Computed values

1. C32H36N2O4S2 (space group P-1, no. 2): r2SCAN+rVV10 hole effective mass along [110] 1.1 mₑ, m*_h (5° off [1−10]) 16 mₑ